DFT results

rev-vdW-DF2 run on orthorhombic copper(I) gallium oxide (Cmc21, #36) finished: cell volume V = 193.9 Å³, number of atoms in the cell = 16
PBE run on cubic Cd2AgRh (Fm-3m, #225) finished: cell volume V (Z = 4) = 286.9 Å³
r2SCAN run on CdCuO2 (P3m1) finished: cell volume V (Z = 1) = 54.24 Å³
r2SCAN+rVV10 run on tetragonal CuAgBr2 (P-42m, #111) finished: cell volume V (Z = 2) = 190.0 Å³, volume per atom = 23.75 Å³
PBEsol run on hexagonal Ga2RuY6 (P-62m, #189) finished: cell volume V (9 atoms) = 221.9 Å³
PBEsol run on tetragonal Zn2MgSSe2 (I-4m2, #119) finished: cell volume V (12 atoms) = 269.4 Å³
PBEsol run on Y2HfB6 (R-3m) finished: cell volume V (hexagonal axes) = 298.9 Å³, number of atoms in the cell = 27
r2SCAN run on tetragonal GdEuH4 (P4/mmm, #123) finished: cell volume V (Z = 1) = 80.28 Å³